formula, symmetry, method, formation energy per atom [eV per atom]
Ti2AgAl, P4/mmm, DFT (r2SCAN), -0.2